Crystal & Space group & Functional & Remark & ΔE_mix vs. P-3m1 VSe2 and P-3m1 CrSe2 [meV/atom] \\
\hline
V3CrSe8 & P-3m1, no. 164 & BEEF-vdW & doubtful: it includes the strain energy of another functional's geometry & 10.86 \\